r2SCAN+rVV10 run on Li5Te4I [I4/mmm] finished: spin polarization of the current (negative for minority spin) = 0.00 %, Fermi velocity (RMS average) = 4.17 10⁵ m/s, ħω_p (minimum over directions) = 1.18 eV, resistivity scaling figure of merit ρ0 × λ = 17.6 10⁻¹⁶ Ω m², resistivity–mean free path product along the most favorable axis = 12.4 10⁻¹⁶ Ω m², highest ρλ among the transport axes = 99.4 10⁻¹⁶ Ω m²
r2SCAN run on orthorhombic HoScHg [Pnma, no. 62] finished: spin polarization of the current (negative for minority spin) = 0.00 %, ħω_p (minimum over directions) = 1.49 eV, largest principal value of the plasma frequency tensor = 1.53 eV, resistivity scaling figure of merit ρ0 × λ = 62.9 10⁻¹⁶ Ω m², resistivity–mean free path product along the most favorable axis = 57.6 10⁻¹⁶ Ω m², highest ρλ among the transport axes = 71.2 10⁻¹⁶ Ω m²